SrCu2(TeO3)2Cl2 (P21)
functional: r2SCAN
hole mass (along b): 5.6 m_e
hole mass (at 4° from the normal to the bc plane): 7.3 m_e
hole mass (at 4° from c): 34 m_e

ZnTiTeO6 (P-31c)
functional: r2SCAN
hole mass (in the ab plane): 6.0 m_e
hole mass (along c): 4.3 m_e

BaAg2Se2 (Pnma)
functional: r2SCAN+rVV10
hole mass (along b): 0.24 m_e
hole mass (along a): 1.5 m_e
hole mass (along c): 2.1 m_e

BeFe2PaO6 (P1)
functional: r2SCAN+U
hole mass (at 8° from [110]): 8.4 m_e

MgRh2O4 (Pnma)
functional: r2SCAN
hole mass (along a): 5.3 m_e
hole mass (along b): 7.5 m_e
hole mass (along c): 16 m_e

K3USn2Te6 (C2/m)
functional: r2SCAN+rVV10
hole mass (along a): 0.65 m_e
hole mass (along b): 0.70 m_e

Na2CaCoO4 (I-4)
functional: r2SCAN+U
hole mass (in the ab plane): 14 m_e
hole mass (along c): 41 m_e

ordered NaGe0.5Si0.5S2 (Pmn21)
functional: r2SCAN
hole mass (along a): 0.24 m_e
hole mass (along b): 3.6 m_e
hole mass (along c): 11 m_e

AuSeO4 (P-1)
functional: r2SCAN+rVV10
hole mass (at 19° from a): 1.6 m_e
hole mass (at 14° from [110]): 12 m_e
hole mass (at 7° from the normal to the ab plane): 27 m_e

HfNI (Pmmn)
functional: r2SCAN+rVV10
hole mass (along a): 0.17 m_e
hole mass (along c): 1.3 m_e
hole mass (along b): 1.7 m_e

CsVCl3 (P63/mmc)
functional: r2SCAN+U+rVV10
hole mass (in the ab plane): 18 m_e
hole mass (along c): 10 m_e

C7H5F2NO2 (P212121)
functional: r2SCAN+rVV10
hole mass (along a): 9.5 m_e
hole mass (along b): 23 m_e
hole mass (along c): 46 m_e

Pb2PuCl8 (C2/m)
functional: r2SCAN+rVV10
hole mass (at 11° from a): 2.0 m_e
hole mass (at 11° from the normal to the ab plane): 4.3 m_e
hole mass (along b): 42 m_e

CsNbBr3Cl3 (R3m)
functional: r2SCAN+rVV10
hole mass (in the ab plane): 1.6 m_e
hole mass (along c): 5.2 m_e

Rb3Sc3TiSe8 (R-3m)
functional: r2SCAN+rVV10
hole mass (in the ab plane): 0.36 m_e
hole mass (along c): 10 m_e

CaAl2Te4 (Cccm)
functional: r2SCAN+rVV10
hole mass (along b): 0.35 m_e
hole mass (along c): 0.68 m_e
hole mass (along a): 0.87 m_e

CaGa2MoO6 (C2/c)
functional: r2SCAN+U
hole mass (at 3° from c): 2.1 m_e
hole mass (along b): 18 m_e
hole mass (at 3° from the normal to the bc plane): 19 m_e

Eu2Mg3H10 (C2/m)
functional: r2SCAN
hole mass (along b): 5.9 m_e
hole mass (at 4° from c): 6.2 m_e
hole mass (at 4° from the normal to the bc plane): 16 m_e

Ba3MgGe2O8 (P-3)
functional: r2SCAN
hole mass (in the ab plane): 15 m_e
hole mass (along c): 2.8 m_e

PbPa2Se6 (P-31m)
functional: r2SCAN+rVV10
hole mass (in the ab plane): 0.37 m_e
hole mass (along c): 0.31 m_e

MnSnSbO6 (C2/c)
functional: r2SCAN+U
hole mass (along [101]): 1.4 m_e
hole mass (along b): 1.5 m_e
hole mass (at 28° from a): 9.1 m_e

Sr2InSbO6 (P21/c)
functional: r2SCAN
hole mass (at 7° from [10−1]): 2.2 m_e
hole mass (at 26° from the normal to the bc plane): 2.3 m_e
hole mass (along b): 2.6 m_e

CuCoHfS4 (Imma)
functional: r2SCAN
hole mass (along a): 0.61 m_e
hole mass (along c): 1.3 m_e
hole mass (along b): 1.4 m_e

FrPaB2O6 (Pmn21)
functional: r2SCAN
hole mass (along b): 0.55 m_e
hole mass (along c): 3.5 m_e
hole mass (along a): 7.2 m_e